r²SCAN run on La3CuSnO7 [P63, No. 173] finished: density = 6.59 g/cm³, cohesive energy = 6.00 eV/atom